{"compound": "Cd2Sn2SiO8", "space_group": "C2/m, no. 12", "method": "DFT-r2SCAN", "unit-cell volume [Å³]": 335.2, "number of atoms in the cell": 26}
{"compound": "ScVFe2", "space_group": "P4/mmm, no. 123", "method": "PET-OMat-S (machine-learned potential)", "unit cell volume (4 atoms) [Å³]": 53.26}
{"compound": "Y5AsP3", "space_group": "Cm", "method": "DFT-r2SCAN", "conventional cell volume [Å³]": 455.2, "number of atoms in the cell": 18}
{"compound": "ordered Hf0.25Zr0.75O2", "space_group": "I-42m, no. 121", "method": "DFT-PBE", "unit cell volume (24 atoms) [Å³]": 275.2}
{"compound": "HfNbSi", "space_group": "P3m1", "method": "DFT-PBEsol", "volume of the conventional unit cell [Å³]": 55.53, "number of atoms in the cell": 3}
{"compound": "PbCdZnCl6", "space_group": "P-31c", "method": "r2SCAN+rVV10", "cell volume (Z = 2) [Å³]": 457.2}
{"compound": "Rb2CuHgBr5", "space_group": "Cmc21, no. 36", "method": "r2SCAN+rVV10", "unit cell volume (36 atoms) [Å³]": 1131}
{"compound": "GaSiAsO5", "space_group": "P1, no. 1", "method": "r2SCAN+rVV10", "cell volume (Z = 10) [Å³]": 1038}
{"compound": "Sc4CdCu2Zn", "space_group": "R-3m, no. 166", "method": "DFT (LDA)", "unit-cell volume (hexagonal axes) [Å³]": 412.6, "number of formula units Z": 3, "volume per atom [Å³]": 17.19}
{"compound": "ScTaGe4", "space_group": "F222, no. 22", "method": "MACE-MPA-0 (machine-learned potential)", "unit cell volume [Å³]": 404.8, "number of atoms in the cell": 24, "volume per atom [Å³]": 16.87}
{"compound": "Hf2SiN4", "space_group": "Imma, no. 74", "method": "DFT-PBEsol", "cell volume (Z = 4) [Å³]": 319.9}
{"compound": "tetragonal silver indium disulfide", "method": "DFT-r2SCAN", "unit cell volume (16 atoms) [Å³]": 393.9, "volume per atom [Å³]": 24.62}
{"compound": "SrPt2CuGa", "space_group": "I-4m2", "method": "DFT-PBEsol", "cell volume [Å³]": 189.2, "number of atoms in the cell": 10}
{"compound": "Ba2AuP", "space_group": "Fm-3m", "method": "DFT-r2SCAN", "volume of the unit cell (16 atoms) [Å³]": 489.6}
{"compound": "Bi2Te2O5(TeO3)2", "space_group": "P21/c", "method": "DFT-r2SCAN", "unit cell volume (Z = 4) [Å³]": 1064}
{"compound": "Zr3TaC", "space_group": "Pm-3m, no. 221", "method": "LDA+SOC", "cell volume V [Å³]": 89.57, "number of formula units Z": 1, "volume per atom [Å³]": 17.91}
{"compound": "PbPTe3", "space_group": "P21/c, no. 14", "method": "DFT-PBEsol", "volume of the unit cell [Å³]": 606.0, "number of atoms in the cell": 20}
{"compound": "CaAu2Sn7", "space_group": "I4/mmm, no. 139", "method": "DFT-HSE06", "unit cell volume (20 atoms) [Å³]": 525.8}
{"compound": "HfNb(PO4)3", "space_group": "R3c", "method": "DFT-r2SCAN", "unit cell volume (hexagonal axes, 102 atoms) [Å³]": 1504}
{"compound": "TlSbF4", "space_group": "C2, no. 5", "method": "DFT-PBEsol", "remark": "doubtful: it relaxed to a cell whose proportions differ from the given one's by over 8%", "volume of the conventional unit cell [Å³]": 233.9, "number of formula units Z": 2, "volume per atom [Å³]": 19.49}
{"compound": "delafossite LaCuO2", "space_group": "R-3m", "method": "HSE06+D3", "volume of the unit cell (hexagonal axes, Z = 3) [Å³]": 211.1}
{"compound": "SnSe2", "space_group": "I-42d", "method": "PET-MAD-S 1.6+D3(BJ) (machine-learned potential)", "remark": "doubtful: it relaxed to a cell whose proportions differ from the given one's by over 8%", "volume of the conventional unit cell (12 atoms) [Å³]": 359.9, "volume per atom [Å³]": 29.99}
{"compound": "CsRbH2", "space_group": "P4/mmm", "method": "DFT-PBE", "cell volume V (4 atoms) [Å³]": 117.8}
{"compound": "Ag4CuAl3", "space_group": "P2/m, no. 10", "method": "EAM (force field)", "conventional cell volume [Å³]": 130.5, "number of atoms in the cell": 8}
{"compound": "GaInAsBi", "space_group": "R3m, no. 160", "method": "DFT-PBE", "volume of the unit cell (hexagonal axes, 12 atoms) [Å³]": 377.9}
{"compound": "L12 TiCo3", "space_group": "Pm-3m", "method": "DFT-PBE", "unit cell volume [Å³]": 47.02, "number of atoms in the cell": 4}
{"compound": "hexagonal lanthanum trichloride", "space_group": "P63/m, no. 176", "method": "DFT-r2SCAN", "unit-cell volume [Å³]": 216.1, "number of atoms in the cell": 8}
{"compound": "YAg", "space_group": "Pm-3m", "method": "PET-OMAD-S (machine-learned potential)", "cell volume (Z = 1) [Å³]": 45.92, "volume per atom [Å³]": 22.96}
{"compound": "Al2Se3S2", "space_group": "Cm, no. 8", "method": "DFT-HSE06", "cell volume V (14 atoms) [Å³]": 336.8}
{"compound": "SmO", "space_group": "Fm-3m", "method": "PET-OMat-S (machine-learned potential)", "unit cell volume (8 atoms) [Å³]": 121.9}
{"compound": "NbWC2", "space_group": "P-6m2, no. 187", "method": "PET-MAD-S 1.6 (machine-learned potential)", "volume of the unit cell [Å³]": 50.26, "number of atoms in the cell": 4, "volume per atom [Å³]": 12.56}
{"compound": "C4H7NO6P2S2", "space_group": "P-1, no. 2", "method": "r2SCAN+rVV10", "unit cell volume (Z = 2) [Å³]": 463.3}